Computed values

Fe2Ga2S5 [P-3m1], sheet, 2 layers by v2-sregTM (remark: not the ground state) -> surface ionisation energy 4.35 eV
ordered RbBa0.5Sr0.5Sb [P-4m2, No. 115] by HSE06 hybrid DFT (remark: without LO-TO splitting) -> top zone-centre optical mode 110 cm^-1
MnNi5Ga6 [Immm, No. 71], biaxially strained by -1% in the (001) plane by r2SCAN meta-GGA (remark: not the ground state; doubtful: it relaxed to a cell whose proportions differ from the given one's by over 8%) -> density of states N(E) averaged over approximately E_F ± 0.4 eV 0.465 states/eV per atom, DOS spin polarization near E_F -14.00 %, largest atomic spin magnetic moment 3.377 μ_B, strain energy 1.767 meV/atom, avg. in-plane stress (+ = tension) -2.384 GPa
PbSnSeTe [R-3m, No. 166] by DFT (PBEsol) (remark: doubtful: differences from other cells or methods may come from unequal k-meshes, smearings or other settings; without LO-TO splitting) -> top zone-centre optical mode 145 cm^-1
Ba2N2Te [C2/c] by r²SCAN+rVV10 -> calculated direct band gap 0.67 eV, calculated E_g (with SOC) 0.60 eV
SmLu3Al2O9 [P21/c, No. 14] by r2SCAN meta-GGA -> mass density 7.28 g/cm^3, energy relative to competing phases 42 meV/atom
NiPbH6 [R-3m, No. 166] by optB88-vdW (remark: without LO-TO splitting) -> top zone-centre optical mode 1907 cm^-1
La2Mo3S12 [P-421m, No. 113] by r2SCAN meta-GGA -> formation energy -0.93 eV atom⁻¹
Cu3Pd13S7 [R3m, No. 160] by r2SCAN meta-GGA -> total magnetic moment per atom 0.00 μ_B/atom
Tl3ICl2 [Immm] by r²SCAN+rVV10 -> mean Tl Bader volume 32.8 Å³, mean I Bader volume 48.0 Å³, mean Cl Bader volume 33.3 Å³
MgMn4O4F6 [P1, No. 1] by r²SCAN+U -> CBM effective mass 4.00 m_e
TiP [Fm-3m] by TPSS -> V/N 15.4 Å³/atom
In8Ga6MoSiF32 [C2/m] by r2SCAN meta-GGA -> mass density 4.48 g/cm^3, energy relative to competing phases 91 meV/atom, cohesive energy E_c 4.06 eV atom⁻¹
SnGe2O6 [C2/c], holes by HSE06 + SOC -> maximum S²σ/τ at 300 K 10 ×10¹⁰ W/(m K² s), maximum S²σ/τ at 600 K 16 ×10¹⁰ W/(m K² s), maximum S²σ/τ at 900 K 17 ×10¹⁰ W/(m K² s)
Ge0.37Sb0.24S0.39 glass by r²SCAN+rVV10 (remark: a learned potential made the glass; this method failed its lab check; its conductivities tend to be low) -> AF thermal conductivity at 600 K 0.197 W/m·K
NaHgNpBr6 [P312, No. 149] by r²SCAN+U -> Na-site V_zz 0.062 ×10²¹ V/m², EFG asymmetry (Na) 0.36, Na quadrupolar coupling constant C_Q (absolute value) 0.156 MHz, highest NQR transition frequency for Na 0.080 MHz, Br-site V_zz 22.9 ×10²¹ V/m², EFG asymmetry (Br) 0.52
Zn3ScAlO6 [R3m] by r2SCAN meta-GGA (remark: without LO-TO splitting) -> top zone-centre optical mode 710 cm^-1
LaPd2Bi [Pmmn] by r2SCAN meta-GGA -> L* value 70, color coordinate a* 6, b* (CIELAB color) 5, CIELAB chroma C* 7
CuOsCl6 [C2/m, No. 12], at 300 kelvin by r²SCAN+rVV10 -> median MFP of heat-carrying phonons 20 nm, thermal-conductivity-weighted median phonon group velocity 2.3 km s⁻¹, κ-weighted median phonon relaxation time 8.5 ps
ZnMoN2 [P63mc], electrons by r²SCAN + SOC (remark: The undoped crystal's own electrons and holes change the coefficient by 10 μV/K or more up to 10¹⁹ per cm³ at 300 K, up to 10²⁰ at 600 K and up to 10²⁰ at 900 K, and the second set's often at heavier doping and lower temperature too. Those values hang on the gap, and on giving electrons and holes the same relaxation time. r2SCAN usually makes a gap too narrow. HSE06 gives these bands a gap of 0.53 eV) -> maximum S²σ/τ at 300 K 17 ×10¹⁰ W/(m K² s), maximum S²σ/τ at 600 K 52 ×10¹⁰ W/(m K² s), maximum S²σ/τ at 900 K 91 ×10¹⁰ W/(m K² s)
ordered BeSn0.5Si0.5As2 [I-4, No. 82], C_As, defect formation energy minimized over growth conditions by r²SCAN with HSE06 band edges -> formation energy in the 0 charge state with the Fermi level at the valence band maximum 2.71 eV, formation energy in the -1 charge state with the Fermi level at the valence band maximum 2.74 eV
GdScS3 [Pnma, No. 62] by r²SCAN and PBEsol -> low-frequency dielectric constant 22.3
CrMnCoSi [F-43m, No. 216] by r2SCAN meta-GGA (remark: doubtful: the run may have ended in a false, metastable or unconverged electronic or spin state) -> elastic stiffness coefficient c12 179.9 GPa, elastic stiffness coefficient c44 89.05 GPa, largest atomic spin magnetic moment 3.533 μ_B
SrNiIrP2 [I-4m2, No. 119] by r2SCAN meta-GGA -> imaginary part of the interband dielectric function at 3 eV 8.3, imaginary part of the interband dielectric function at 5 eV 5.9
RhTaO4 [Cmmm, No. 65] by r2SCAN meta-GGA -> V/N 11.2 Å³/atom
K3Y(PO4)2 [P-3m1, No. 164] by r2SCAN meta-GGA -> K 3p PDOS per atom integrated over occupied states 6.0, VBM-referenced center of mass of the occupied K 3p partial DOS -11.65 eV, Y 4d PDOS per atom integrated over occupied states 1.3, VBM-referenced center of mass of the occupied Y 4d partial DOS -3.75 eV, P 3p PDOS per atom integrated over occupied states 1.1, VBM-referenced center of mass of the occupied P 3p partial DOS -4.74 eV
Ag2GaS3 [Imm2] by r2SCAN meta-GGA -> shear modulus of elasticity 15.8 GPa, Young's modulus E 43.9 GPa, Poisson's ratio 0.39, mass density 4.83 g/cm^3, hydrostatic bulk modulus 63.2 GPa, universal elastic anisotropy (A_U) 1.3
ordered YTe0.25S0.75 [P63/mmc, No. 194] by r2SCAN meta-GGA -> Y-4d N(E_F) per eV per Y atom 0.57, Te-5s N(E_F) per eV per Te atom 0.006, Te-5p N(E_F) per eV per Te atom 0.045, S-3p N(E_F) per eV per S atom 0.046
RePtSe2Te2 [P-3m1, No. 164] by DFT-LDA -> density of states N(E) averaged over approximately E_F ± 0.2 eV 0.869 states/eV per atom, DOS spin polarization near E_F 0.93 %, largest atomic spin magnetic moment 0.227 μ_B
Sr3PtAl2InPb2 [Amm2, No. 38] by PET-OMAD-S (machine-learned potential) -> bulk elastic modulus 46 GPa
CsRb2CaBr5 [Immm, No. 71] by r²SCAN+rVV10 -> mean Cs Bader volume 42.5 Å³, mean Rb Bader volume 29.3 Å³, mean Ca Bader volume 13.1 Å³, mean Br Bader volume 43.9 Å³
YPb3 [Pm-3m] by r2SCAN meta-GGA -> plasma frequency ω_p 6.94 eV, √⟨v_F²⟩ 9.39 ×10⁵ m/s, ρ_0 × λ 10.2 ×10⁻¹⁶ Ω m²